Computed values

rhombohedral CoGaV3Se8 (R3m)
functional: r2SCAN
calculated electronic band gap: 0.3 eV

Mg4CdS5 (I4/mmm)
functional: HSEsol
average volume per atom: 18 Å^3/atom

Ni3InN (Pm-3m)
functional: r²SCAN, fully quasi-harmonic
mean linear thermal expansion coefficient at 300 K within the full quasi-harmonic approximation (r2SCAN): 12.1 10⁻⁶/K

rhombohedral NaInSe2 (R-3m), -2.4% isotropic strain within the (0001) plane
functional: PBEsol on HSE06 bands+SOC
isotropically averaged electron mobility μ_e at 300 K: 91.95 cm² V⁻¹ s⁻¹
average electron mobility in the strained plane at 300 K: 99.17 cm² V⁻¹ s⁻¹
electron mobility μ_e normal to the strain plane at 300 K: 77.52 cm² V⁻¹ s⁻¹
directionally averaged hole mobility at 300 K: 15.91 cm² V⁻¹ s⁻¹
in-plane averaged hole mobility μ_h (strained plane, T = 300 K): 22.22 cm² V⁻¹ s⁻¹
hole mobility perpendicular to the strained plane at 300 K: 3.272 cm² V⁻¹ s⁻¹

rhombohedral InBNAs (R3m), using the InBNP cell parameters
functional: PET-OMAD-S (machine-learned potential)
remark: without LO-TO splitting
highest-frequency Γ mode without LO–TO splitting: 1009 1/cm

hexagonal Lu (lutetium) (P63/mmc)
functional: PBEsol
remark: without LO-TO splitting
highest-frequency Γ mode without LO–TO splitting: 126 1/cm

KAgAu2Zn2 (Cmmm)
functional: r2SCAN
ρ_calc: 9.02 g/cc
signed distance to the hull of all other phases (positive above): 11 meV atom⁻¹
cohesive energy: 2.46 eV/atom
density of states at the Fermi level: 0.32 per eV per atom

tetragonal ordered Sc0.5Al0.5N (P-4m2)
functional: PET-MAD-S 1.6 (machine-learned potential)
κ_l,avg (300 K): 90.23 W/(m·K)
lattice thermal conductivity κ_⊥ (normal to c) at 300 K: 101.4 W/(m·K)
c-axis component of the lattice thermal conductivity tensor at 300 K: 67.99 W/(m·K)
isotopically pure lattice thermal conductivity κ_pure at 300 K, averaged over x, y and z: 90.30 W/(m·K)

rhombohedral Zr5CO4 (R-3m), P = 6 GPa
functional: PBEsol
average volume per atom: 12 Å^3/atom

cubic LaPb3 (Pm-3m)
functional: PBE
remark: doubtful: the k-mesh, or the interpolation on it, may be too coarse
D(E) averaged from about 0.2 eV below to about 0.2 eV above E_F: 0.639 states/eV per atom
mean Fermi velocity ⟨v_F⟩: 5.196 10⁵ m/s

monoclinic ordered Rb0.2Li0.8Br (P21)
functional: r²SCAN+rVV10
average volume per atom: 28 Å^3/atom

orthorhombic ScCoC2 (Amm2)
functional: r2SCAN
ΔE_f: -0.4 eV/atom